{"compound": "A15 Nb3Al", "space_group": "Pm-3n", "system": "Mg substituting for Al, 1 in 16", "method": "DFT-PBEsol", "substitution energy [eV]": 1.8}
{"compound": "cubic AgZr3", "space_group": "#223", "system": "Cd_{Ag} defect, 1 out of 8", "method": "DFT-HSE06", "substitution energy [eV]": -0.3}
{"compound": "hexagonal titanium monosulfide (TiS)", "space_group": "#187", "system": "C_{S} defect, 1 out of 27", "method": "DFT-HSE06", "substitution energy [eV]": 3.2}
{"compound": "Pd5CuAs", "space_group": "P4/mmm", "system": "Si substituting for As, 1 in 4", "method": "DFT-r2SCAN", "substitution energy [eV]": -0.7}
{"compound": "rhombohedral AsP3", "space_group": "#160", "system": "Se_{As} defect, 1 out of 16", "method": "rVV10", "remark": "doubtful", "substitution energy [eV]": 0.9}
{"compound": "MgAg4Al2", "space_group": "R-3m", "system": "In substituting for Mg, 1 in 4", "method": "PET-OMAD-S (machine-learned potential)", "substitution energy [eV]": 0.9}
{"compound": "tetragonal BeMgP4Sn2", "space_group": "#82", "system": "In_{Mg} defect, 1 out of 4", "method": "DFT-r2SCAN", "remark": "doubtful", "substitution energy [eV]": 1.4}
{"compound": "monoclinic AgGaS3Zn", "space_group": "#8", "system": "P_{S} defect (next to 1 Ag, 1 Ga and 2 Zn), 1 out of 18", "method": "DFT-PBEsol", "substitution energy [eV]": 1.8}